Simulation summary

compound, symmetry, case, observed, theory, remark, result
YbPt(CO3)2, "P-1, triclinic", -, -, HSE, -, calculated least direct gap 0.99 eV
Nb2Rh(101), "I4/mcm, tetragonal", 4.0 Å film, -, r²SCAN, -, density of states within about 0.2 eV of the Fermi level 1.101 states/eV per atom
Sr3Sc2Bi4, "C2/m, monoclinic", -, -, r²SCAN + spin-orbit coupling, "The undoped crystal's own electrons and holes change the coefficient by 10 μV/K or more up to 10¹⁸ per cm³ at 300 K, up to 10²⁰ at 600 K and up to 10²⁰ at 900 K, and the second set's often at heavier doping and lower temperature too. Those values hang on the gap, and on giving electrons and holes the same relaxation time. r2SCAN usually makes a gap too narrow", "undoped Seebeck coefficient (third, 900 K) 27 μV/K"
SrLaPt2P2, P63/mmc, -, -, r²SCAN, -, nearest neighbours (Pt–P) 2.41 Å; nearest neighbours (La–P) 3.16 Å; nearest neighbours (Sr–Pt) 3.26 Å
MgGa2Te4, "R-3m, rhombohedral", "freestanding sheet, 2 layers", -, rVV10, -, cleavage energy 0.33 J/m2
La2O2(CN2), "P63/mmc, hexagonal", -, -, HSE, -, electronic permittivity 3.75; refractive index 1.94; birefringence 0.287; reflectance below the gap 0.102; electronic polarisability 13.3 Å³ per formula unit
CsCeBeSe4, "P21/m, monoclinic", -, -, r²SCAN+rVV10, -, spin polarisation of current -46 %
Pd2ZrAl, "P4/mmm, tetragonal", -, -, r²SCAN, -, plasma frequency 5.85 eV; rms Fermi velocity 6.61 ×10⁵ m/s; resistivity times mean free path 10.1 ×10⁻¹⁶ Ω m²; lowest plasma frequency 4.68 eV; highest plasma frequency 6.36 eV; resistivity times mean free path along best axis 8.24 ×10⁻¹⁶ Ω m²
Cd2BeO3, Cmc21, electrons, -, HSE06 + spin-orbit coupling, -, Seebeck coefficient at 900 K (doping 1e+18 per cm³) -481 μV/K; Seebeck coefficient at 900 K (doping 1e+19 per cm³) -286 μV/K; Seebeck coefficient at 900 K (doping 1e+20 per cm³) -117 μV/K
NiPt3, "Pmmm, orthorhombic", -, -, r²SCAN, -, permittivity at 633 nm (ε1) -18; permittivity at 633 nm (ε2) 26
Pt2PdSn6, P-3m1, "(10-10) surface, 3.9 Å film", -, HSE, doubtful: it includes the strain energy of another functional's geometry, surface energy 0.86 J/m2
C32H36FeN4, "P-1, triclinic", -, -, r²SCAN+rVV10, -, effective density of valence states at 300 K 9.1e+20 per cm³; distance to the next valence band of its spin 0.01 eV; distance to the valence top of the other spin 0.70 eV
KSn2(PO4)3, "R-3, rhombohedral", -, "density 3.9443 g/cm³ (NASICON type, single crystal, 298 K, X-ray density, single-crystal X-ray diffraction)", r²SCAN, -, energy above hull 0.0 meV/atom; cohesive energy 5.16 eV/atom; density 3.90 g/cm³; formation energy with spin-orbit coupling -2.290 eV/atom
Mg3Au2Ga, P4/mmm, -, -, r²SCAN, -, plasma frequency 8.16 eV; rms Fermi velocity 12.8 ×10⁵ m/s; resistivity times mean free path 9.84 ×10⁻¹⁶ Ω m²; lowest plasma frequency 7.97 eV; highest plasma frequency 8.25 eV; resistivity times mean free path along best axis 9.66 ×10⁻¹⁶ Ω m²
Zr5Ni2Sb, "I4/mcm, tetragonal", -, -, r²SCAN, -, volume 20.0 Å³/atom
VWO4, "I41md, tetragonal", -, -, r²SCAN+U, -, magnetisation 0.53 T